First-principles data

Crystal  Symmetry  Method  Onset of direct absorption at 1 per μm [eV]  Calculated onset above band gap [eV]  Onset of direct absorption at 10 per μm [eV]  Direct absorption at 589 nm [per μm]  Efficiency of an ideal solar cell 0.5 μm thick by direct absorption [%]
Ca3MnBr2Cl6  C2/m  r2SCAN+U+rVV10 shifted to the HSE06 gap  6.06  0.74  6.75  0.00  0.0
TlMgF5  C2/c  r2SCAN shifted to the HSE06 gap  5.56  0.32  6.03  0.00  0.0